DFT results

CaPtAs2O8 (C2/m) (+1% biaxial strain in the (001) plane) was studied in PBEsol, where its lowest optical-branch frequency at the BZ center (negative for an imaginary mode) equals 67.41 cm^-1, its one-third of the trace of the high-frequency dielectric tensor equals 4.316 and its isotropically averaged refractive index n(λ → ∞) equals 2.078.

Within r2SCAN+rVV10 with HSE06 band edges, a Cu3VSe4(110) [P-43m]/MoS2(0001) [P6_3/mmc] junction is found to have a valence band offset of Cu3VSe4 with respect to MoS2 of 0.796 eV and a conduction band offset of Cu3VSe4 with respect to MoS2 of 1.05 eV.

O on Bi's site in HoPdBi (F-43m) (in the growth that favours it most) was studied in r2SCAN with HSE06 band edges, where its defect formation energy of the -1 charge state for EF at the valence band edge equals 4.27 eV.

Within r2SCAN+rVV10, In2HfF6 (C2/m) (remark: has imaginary modes; without LO-TO splitting) is found to have a maximum zone-center phonon frequency (no LO-TO splitting) of 594 cm^-1.